Simulation summary

[MACE-MPA-0 (machine-learned potential)] tetragonal Sc2ZnGeN4 in I-4: lowest optical phonon frequency at Γ (imaginary shown as negative) = 155.9 cm^-1
[r²SCAN+rVV10] trigonal ordered Cs1.5Na0.5HgCl4 in P-3m1: effective mass of electrons = 0.59 m_e
[DFT (r2SCAN)] orthorhombic ordered Ag2In0.5Ga0.5 in Cmcm: worst-axis ρ0λ = 19.5 ×10⁻¹⁶ Ω m²
[DFT (r2SCAN)] LaZrTaIr2 in I-4m2: ε″ (interband, 3 eV) = 11, ε″ (interband, 5 eV) = 13
[hybrid DFT (HSE06)] rhombohedral CoNi(10-11) slab in R-3m, 8.5 Å slab: calculated bandgap energy = 0.00 eV
[DFT (r2SCAN)] β-Cu2V2O7, T/K = 300: median group speed of heat-conducting phonon modes = 2.4 km s⁻¹
[DFT (r2SCAN)] tetragonal Mg4Pd15Sb in P4/mmm: dNN(Mg–Pd) = 2.76 angstrom, nearest-neighbour spacing d(Pd–Pd) = 2.77 angstrom, dNN(Pd–Sb) = 2.80 angstrom
[r²SCAN+U+rVV10 shifted to the HSE06 gap] tetragonal K3MnCl5 in I4/mcm: refractive index perpendicular to the c axis at 589 nm = 1.65, RI at 589 nm (along c) = 1.66
[r²SCAN+U+rVV10] NiPt(NH3)4(C2O4)2·4H2O in I222: calculated bandgap energy = 3.42 eV
[PBE0] MgO in Fm-3m, N on O's site next to a vacancy of Mg (remark: N_O–v_Mg(+5) may not be converged; N_O–v_Mg can rearrange into a lower defect; N_O(+4) may not be converged): pair binding energy (isolated defects minus complex) for N_O[4+] + V_Mg[+] ⇌ (N_O-V_Mg)[5+] = 5.39 eV
[DFT (r2SCAN)] hexagonal Hf4AuGaC2 in P-6m2: 5d orbital population per Hf atom (occupied states) = 2.9, DOS-weighted average of E − EF over occupied Hf 5d states = -2.90 eV, 5d orbital population per Au atom (occupied states) = 9.5, DOS-weighted average of E − EF over occupied Au 5d states = -4.89 eV, 4s orbital population per Ga atom (occupied states) = 1.2, DOS-weighted average of E − EF over occupied Ga 4s states = -5.91 eV
[DFT (r2SCAN)] orthorhombic MgSO4 in Cmcm, small electron polaron: barrier height for site-to-site hopping = 1.33 eV
[rVV10] orthorhombic CH4N2Se in Pmc21, [100]–[001] shear strain: +1.8%: hole effective mass (harmonic mean over directions) = 1.028 m_e, E_strain = 0.033 meV per atom, shearing stress = 0.016 GPa
[DFT (r2SCAN)] C-doped NiGe(101)/Ge(111) interface (C on Ge site), 2D concentration of 1.79×10¹⁴ atoms per cm² (remark: another sort of site lies lower; the Fermi level reaches a band edge; a lone dopant may differ; an idealized interface; this method failed its lab check): electron Schottky barrier height = 0.35 eV, hole Schottky barrier height = 0.01 eV
[r²SCAN+rVV10] triclinic C9H14F6N3P in P-1: effective mass of electrons = 2.40 m_e
[r²SCAN+rVV10] Cs2HoTmSe4 in P2/m: mean Bader effective charge QB of Cs = 0.77 e, mean Bader effective charge QB of Ho = 1.91 e, mean Bader effective charge QB of Tm = 1.92 e, mean Bader effective charge QB of Se = -1.34 e
[DFT (PBEsol)] zircon-type ScVO4 in I41/amd: lowest optical phonon frequency at Γ (imaginary shown as negative) = 99.96 cm^-1
[DFT (PBEsol)] cubic Ba2IrO6 in Fm-3m: density of states within about 0.2 eV of the Fermi energy = 0.590 states/eV per atom
[r²SCAN+rVV10] Hf(0001)/Sb2S3(100) junction: smallest cross-interface atomic separation = 2.46 angstrom, interfacial dipole energy = 0.06 eV
[DFT (r2SCAN)] monoclinic Ru(TeO3)2 in P21/c: magnetic moment = 0.00 Bohr magnetons per atom
[DFT (r2SCAN)] stannite-type Cu2MnSnS4, Mn 2p, reference: ferromagnetic MnP, in space group 62: initial-state contribution to the binding energy shift = -0.66 eV
[DFT (r2SCAN)] tetragonal Ir3GaAl2 in P4/mmm: 5d orbital population per Ir atom (occupied states) = 8.2, DOS-weighted average of E − EF over occupied Ir 5d states = -4.17 eV, 4s orbital population per Ga atom (occupied states) = 1.0, DOS-weighted average of E − EF over occupied Ga 4s states = -9.27 eV, 4p orbital population per Ga atom (occupied states) = 2.2, DOS-weighted average of E − EF over occupied Ga 4p states = -5.96 eV
[DFT (r2SCAN)] Y2Zr in I4/mmm: elastic stiffness constant C11 = 81.4 GPa, elastic stiffness constant C12 = 3.4 GPa, elastic stiffness constant C13 = 34.2 GPa, elastic stiffness constant C33 = 58.0 GPa, elastic stiffness constant C44 = 33.1 GPa, elastic stiffness constant C66 = 11.4 GPa
[r²SCAN+rVV10] Bi(0001)/Mo2C(010) junction: work of separation (WoS) = 2.00 J m⁻², smallest cross-interface atomic separation = 2.47 angstrom, contact potential difference Φ(Bi) − Φ(Mo2C) = -0.13 eV
[DFT (r2SCAN)] InBi3Te4 in I4/mmm, (100) surface, 9.6 Å film: mean NN distance = 3.140 angstrom, film thickness (nucleus to nucleus) = 6.354 angstrom, shortest interatomic distance d_min = 3.112 angstrom
[DFT (r2SCAN)] HfZr2Co2Pd2As4 in Pm: worst-axis ρ0λ = 101 ×10⁻¹⁶ Ω m²
[PBEsol+DMFT] trigonal CrGa2O4 in P-3m1: largest screened d-shell local moment in the paramagnetic phase = 3.002 μB, max. d-shell μ_inst = 3.108 μB
[MACE-MPA-0 (machine-learned potential)] cubic Ti2WNi in Fm-3m, +1% uniaxial strain parallel to [001]: E_strain = 0.753 meV per atom, uniaxial stress σ (positive in tension) = 1.627 GPa
[hybrid DFT (HSE06)] alpha-Al2O3 in R-3c, La on Al's site next to a vacancy of Al (remark: La_Al–v_Al(0) can rearrange into a lower defect; the host may rearrange around La_Al–v_Al(0); La_Al–v_Al can rearrange into a lower defect): acceptor level (0/-) above Ev = 2.06 eV, acceptor level (0/-) below Ec = 6.05 eV
[r²SCAN+rVV10] Ni3P(101)/CaSb2O6(11-20) junction (remark: this method failed a lab check: work of separation): work of separation (WoS) = 1.87 J m⁻²
[r²SCAN+rVV10] Cu(100)/LaRh2(100) junction: work of separation (WoS) = 2.79 J m⁻², smallest cross-interface atomic separation = 2.43 angstrom, contact potential difference Φ(Cu) − Φ(LaRh2) = 0.605 eV
[r²SCANh] monoclinic BaAgBiTe3 in P21/m: calculated bandgap energy = 1.38 eV